Calculated properties

When cubic BaF2 (111)/cubic Tl2PtCl6 (111) is calculated with r2SCAN+rVV10, the work of separation is 0.31 J m⁻², the shortest interatomic distance across the interface is 2.63 Å and the interface dipole potential step ΔV is -0.39 eV.

We ran r2SCAN+rVV10 on a film of Ir (001) on CaO (001) (remark: this method failed a lab check: a work of adhesion's change between two substrates) and found that its work of separation is 1.25 J m⁻², its work of adhesion (limited to the metal's work of cohesion) is 1.25 J m⁻² and its contact angle is 130 degrees.

When hexagonal WS2 (0001)/orthorhombic BaPdS2 (110) is calculated with r2SCAN+rVV10, the work of separation is 0.37 J m⁻², the shortest interatomic distance across the interface is 3.32 Å and the interface dipole potential step ΔV is 0.64 eV.

We ran r2SCAN+rVV10 on cubic K2SiF6 (111)/4H SiC (11-20) and found that its work of separation is 0.453 J m⁻², its shortest interatomic distance across the interface is 1.67 Å and its interface dipole potential step ΔV is -3.09 eV.

When trigonal HfS2 (0001)/trigonal ZrS2 (0001) is calculated with r2SCAN+rVV10, the work of separation is 0.305 J m⁻², the shortest interatomic distance across the interface is 3.63 Å and the interface dipole potential step ΔV is -0.0109 eV.

When orthorhombic Sb2S3 (100)/c-BN (110) is calculated with r2SCAN+rVV10, the work of separation is 0.37 J m⁻², the shortest interatomic distance across the interface is 2.10 Å and the interface dipole potential step ΔV is -0.69 eV.

When P42/mnm CrO2(100) on I-42d AgAlTe2(110) is calculated with r2SCAN+rVV10 (remark: this method failed a lab check: work of separation), the work of separation is 0.993 J m⁻².

We ran r2SCAN+rVV10 on cubic PbTe (100)/cubic InSb (100) and found that its work of separation is 0.678 J m⁻², its shortest interatomic distance across the interface is 3.15 Å and its interface dipole potential step ΔV is -0.102 eV.

We ran r2SCAN+rVV10 on R-3m AgScO2(0001) on P63mc ZnO(0001)A and found that its work of separation is 1.69 J m⁻², its shortest interatomic distance across the interface is 2.03 Å and its interface dipole potential step ΔV is -1.25 eV.

When tetragonal Ta5Si3 (110)/cubic ZrN (100) is calculated with r2SCAN+rVV10, the work of separation is 2.64 J m⁻², the shortest interatomic distance across the interface is 2.14 Å and the interfacial contact potential is 2.00 eV.

When cubic LaPd3 (111)/trigonal SrMg2As2 (0001) is calculated with r2SCAN+rVV10 (remark: this method failed a lab check: work of separation), the work of separation is 1.38 J m⁻².

When Fm-3m Pt(111) on P63/mmc Ti2AlC(0001) is calculated with r2SCAN+rVV10, the work of separation is 6.25 J m⁻², the shortest interatomic distance across the interface is 2.47 Å and the interfacial contact potential is 0.918 eV.

When β-Mo2N (100)/AlB2-type ThNi2 (10-11) is calculated with r2SCAN+rVV10, the work of separation is 3.32 J m⁻², the shortest interatomic distance across the interface is 1.88 Å and the interfacial contact potential is 0.631 eV.

When fcc Pd (111)/fcc Ni (111) is calculated with r2SCAN+rVV10, the work of separation is 4.24 J m⁻², the shortest interatomic distance across the interface is 2.35 Å and the interfacial contact potential is 0.27 eV.

We ran r2SCAN+rVV10 on cubic TiN (100)/orthorhombic TcP3 (100) (remark: this method failed a lab check: work of separation) and found that its work of separation is 1.35 J m⁻².

When cubic AlP (110)/monoclinic Y2GeO5 (20-1) is calculated with r2SCAN+rVV10, the work of separation is 1.21 J m⁻², the shortest interatomic distance across the interface is 1.73 Å and the interface dipole potential step ΔV is 0.83 eV.

We ran r2SCAN+rVV10 on Pm-3m ScAl3(111) on P-3m1 MgBr2(0001) (remark: this method failed a lab check: work of separation) and found that its work of separation is 0.225 J m⁻².

We ran r2SCAN+rVV10 on cubic HoTl (111)/hexagonal Tm (0001) and found that its work of separation is 2.19 J m⁻², its shortest interatomic distance across the interface is 2.94 Å and its interfacial contact potential is 0.74 eV.

We ran r2SCAN+rVV10 on P63/mmc NbSe2(0001) on I4/mcm CoSn2(110) and found that its work of separation is 0.76 J m⁻², its shortest interatomic distance across the interface is 2.65 Å and its interfacial contact potential is 1.25 eV.

When cubic ZnS (110)/rhombohedral CdCN2 (11-20), coincidence cell 2 is calculated with r2SCAN+rVV10, the work of separation is 0.646 J m⁻², the shortest interatomic distance across the interface is 2.02 Å and the interface dipole potential step ΔV is 1.15 eV.

We ran r2SCAN+rVV10 on monoclinic Pt5Se4 (001)/orthorhombic LaInO3 (100) (remark: this method failed a lab check: work of separation) and found that its work of separation is 0.84 J m⁻².

We ran r2SCAN+rVV10 on hexagonal Ti2AlC (0001)/tetragonal TiAl (110) and found that its work of separation is 3.58 J m⁻², its shortest interatomic distance across the interface is 2.65 Å and its interfacial contact potential is 0.62 eV.

When Cmcm TiSi2(010) on R-3c InF3(11-20), fit 2 is calculated with r2SCAN+rVV10 (remark: this method failed a lab check: work of separation), the work of separation is 2.11 J m⁻².

We ran r2SCAN+rVV10 on tetragonal ZrSiSe (001)/rhombohedral Ga2O3 (01-12) (remark: this method failed a lab check: work of separation) and found that its work of separation is 0.81 J m⁻².

When rhombohedral Bi2GeTe4 (0001)/orthorhombic SrV2O6 (100) is calculated with r2SCAN+rVV10, the work of separation is 0.167 J m⁻², the shortest interatomic distance across the interface is 2.89 Å and the interface dipole potential step ΔV is -1.47 eV.

We ran r2SCAN+rVV10 on hexagonal Nb4AlC3 (0001)/hexagonal Ba4Ta2O9 (0001) (remark: this method failed a lab check: work of separation) and found that its work of separation is 0.30 J m⁻².

When orthorhombic ZnSiN2 (010)/wurtzite-derived Zn2PN3 (100) is calculated with r2SCAN+rVV10, the work of separation is 3.69 J m⁻², the shortest interatomic distance across the interface is 1.84 Å and the interface dipole potential step ΔV is 1.33 eV.

When cubic SrO (100)/tetragonal HfO2 (001), coincidence cell 2 is calculated with r2SCAN+rVV10, the work of separation is 0.906 J m⁻², the shortest interatomic distance across the interface is 1.97 Å and the interface dipole potential step ΔV is -1.82 eV.

We ran r2SCAN+rVV10 on a film of Rh (111) on corundum-structured In2O3 (0001) (remark: this method failed a lab check: a work of adhesion's change between two substrates) and found that its work of separation is 1.44 J m⁻², its work of adhesion (limited to the metal's work of cohesion) is 1.44 J m⁻² and its contact angle is 117 degrees.

When fcc Rh (111)/orthorhombic SrCaGe (001) is calculated with r2SCAN+rVV10 (remark: this method failed a lab check: work of separation), the work of separation is 2.56 J m⁻².

We ran r2SCAN+rVV10 on P63/mmc Pt2B(10-10) on Cm ScAl3N4(010) [wurtzite (11-20)] (remark: this method failed a lab check: work of separation) and found that its work of separation is 3.18 J m⁻².

When triclinic HfZrO4 (001) [baddeleyite (001)]/perovskite YScO3 (110) is calculated with r2SCAN+rVV10, the work of separation is 2.37 J m⁻², the shortest interatomic distance across the interface is 1.98 Å and the interface dipole potential step ΔV is 2.19 eV.